DFT results

Calculations on La2AmO5 [#15] with r²SCAN shifted to the HSE06 gap yield a computed onset above band gap of 0.27 eV, an onset of direct absorption at 10 per μm of 5.07 eV, a direct absorption at 589 nm of 0.00 per μm and an efficiency of an ideal solar cell 0.5 μm thick by direct absorption of 6.1 %.

With r²SCAN+rVV10 shifted to the HSE06 gap, we obtain for NaTlBr4 [#63] a computed onset above band gap of 0.08 eV, an onset of direct absorption at 10 per μm of 3.22 eV, a direct absorption at 589 nm of 0.00 per μm and an efficiency of an ideal solar cell 0.5 μm thick by direct absorption of 8.2 %.

With r²SCAN shifted to the HSE06 gap, we obtain for La2Ce2O5Se2 [#139] a computed onset above band gap of 0.16 eV and an efficiency of an ideal solar cell 0.5 μm thick by direct absorption of 24.2 %.

With r²SCAN+U shifted to the HSE06 gap, we obtain for YNiNpO6 [#163] a computed onset above band gap of 0.05 eV, an onset of direct absorption at 10 per μm of 3.42 eV, a direct absorption at 589 nm of 0.00 per μm and an efficiency of an ideal solar cell 0.5 μm thick by direct absorption of 6.6 %.

With r²SCAN+rVV10 shifted to the HSE06 gap, we obtain for Mn2PS6 [#162] a computed onset above band gap of 0.15 eV, an onset of direct absorption at 10 per μm of 0.55 eV, a direct absorption at 589 nm of 36 per μm and an efficiency of an ideal solar cell 0.5 μm thick by direct absorption of 1.8 %.

With r²SCAN+rVV10 shifted to the HSE06 gap, we obtain for K2LiLuAs2 [Ibam] a computed onset above band gap of 0.68 eV, an onset of direct absorption at 10 per μm of 2.82 eV, a direct absorption at 589 nm of 0.44 per μm and an efficiency of an ideal solar cell 0.5 μm thick by direct absorption of 12.1 %.

Calculations on RbLiSnAs2 [#12] with r²SCAN+rVV10 shifted to the HSE06 gap yield a computed onset above band gap of 0.08 eV, an onset of direct absorption at 10 per μm of 2.43 eV, a direct absorption at 589 nm of 6.2 per μm and an efficiency of an ideal solar cell 0.5 μm thick by direct absorption of 18.1 %.

Calculations on RbTlS4 [#1] with r²SCAN+rVV10 shifted to the HSE06 gap yield a computed onset above band gap of 0.13 eV, an onset of direct absorption at 10 per μm of 2.75 eV, a direct absorption at 589 nm of 0.00 per μm and an efficiency of an ideal solar cell 0.5 μm thick by direct absorption of 9.9 %.

With r²SCAN+U shifted to the HSE06 gap, we obtain for Co5O8 [#5] a computed onset above band gap of 0.12 eV, an onset of direct absorption at 10 per μm of 2.28 eV, a direct absorption at 589 nm of 0.95 per μm and an efficiency of an ideal solar cell 0.5 μm thick by direct absorption of 19.1 %.

With r²SCAN shifted to the HSE06 gap, we obtain for RbKCdSn [#38] a computed onset above band gap of 0.37 eV, an onset of direct absorption at 10 per μm of 1.60 eV, a direct absorption at 589 nm of 47 per μm and an efficiency of an ideal solar cell 0.5 μm thick by direct absorption of 6.8 %.

With r²SCAN+rVV10 shifted to the HSE06 gap, we obtain for BaSc2Se4 [Pnma] a computed onset above band gap of 0.63 eV, an onset of direct absorption at 10 per μm of 2.92 eV, a direct absorption at 589 nm of 0.16 per μm and an efficiency of an ideal solar cell 0.5 μm thick by direct absorption of 12.3 %.

Calculations on Tl2Ag2MnO6 [#12] with r²SCAN shifted to the HSE06 gap yield a computed onset above band gap of 0.99 eV, an onset of direct absorption at 10 per μm of 2.90 eV, a direct absorption at 589 nm of 0.87 per μm and an efficiency of an ideal solar cell 0.5 μm thick by direct absorption of 16.7 %.